r2SCAN + SOC predicts that Zn₃Sb₂ (space group No. 12) (remark: The undoped crystal's own electrons and holes change the coefficient by 10 μV/K or more up to 10²⁰ per cm³ at 300 K, up to 10²⁰ at 600 K and up to 10²⁰ at 900 K, and the second set's often at heavier doping and lower temperature too. Those values, of which some even have their sign reversed, hang on the overlap, and on giving electrons and holes the same relaxation time. r2SCAN can close a real gap. HSE06 gives these bands no gap) has an intrinsic thermopower along the third most conductive direction at 300 K of 38 μV K⁻¹, an intrinsic thermopower along the third most conductive direction at 600 K of 79 μV K⁻¹ and an intrinsic thermopower along the third most conductive direction at 900 K of 59 μV K⁻¹.

r2SCAN + SOC gives Te (space group No. 148) (remark: The undoped crystal's own electrons and holes change the coefficient by 10 μV/K or more up to 10¹⁸ per cm³ at 600 K and up to 10²⁰ at 900 K, and the second set's often at heavier doping and lower temperature too. Those values hang on the gap, and on giving electrons and holes the same relaxation time. r2SCAN usually makes a gap too narrow. HSE06 gives these bands a gap of 0.77 eV) a Seebeck coefficient along a at zero doping and T = 300 K of -15 μV K⁻¹, a Seebeck coefficient along a at zero doping and T = 600 K of 44 μV K⁻¹, a Seebeck coefficient along a at zero doping and T = 900 K of 56 μV K⁻¹, an undoped c-axis Seebeck coefficient at 300 K of -9 μV K⁻¹, an undoped c-axis Seebeck coefficient at 600 K of -39 μV K⁻¹ and an undoped c-axis Seebeck coefficient at 900 K of -46 μV K⁻¹.